Simulation summary

According to r2SCAN, monoclinic RbErSeO3Cl2 (#14) has an energy spacing of the two uppermost valence bands of 0.00 eV.

At the r2SCAN+rVV10 level, LaMg3As3 (P63/mmc) shows an energy spacing of the two uppermost valence bands of 0.00 eV.

According to r2SCAN, double perovskite CaSr2TeO6 has an energy spacing of the two uppermost valence bands of 0.00 eV.

According to r2SCAN, monoclinic LiInSe2O8 (#12) has an energy spacing of the two uppermost valence bands of 0.25 eV.

At the r2SCAN level, trigonal Mg5CaP4 (#164) shows an energy spacing of the two uppermost valence bands of 0.23 eV.

According to r2SCAN, orthorhombic Y3Ba2Si2O8F5 (#32) has an energy spacing of the two uppermost valence bands of 0.00 eV.

At the r2SCAN+rVV10 level, orthorhombic Bi2MgCaBa (#36) shows an energy spacing of the two uppermost valence bands of 0.30 eV.

At the r2SCAN+rVV10 level, orthorhombic Ag3At2Cl (#44) shows an energy spacing of the two uppermost valence bands of 0.74 eV.

At the r2SCAN+rVV10 level, monoclinic Y2TmCs3S6 (#12) shows an energy spacing of the two uppermost valence bands of 0.00 eV.

At the r2SCAN+rVV10 level, monoclinic C10H14ClN3O2 (#9) shows an energy spacing of the two uppermost valence bands of 0.00 eV.